DFT results

Formula, Symmetry, Method, Result
NiW₂B₂, #71, PBEsol with spin–orbit coupling, λ 0.22; partial λ of the lowest three phonon branches relative to λ_tot 33 %; T_c 0.00 K; T_c^aniso 0.00 K; Sommerfeld constant γ including the electron-phonon factor (1 + λ) 3.6 mJ/(K² mol of formula units); electronic density of states N(E_F) for both spin directions 0.25 per eV per atom
Co₇W, #187, PBEsol, electron-phonon coupling strength in the minority spin channel 0.41; minority-spin transport electron-phonon coupling constant 0.44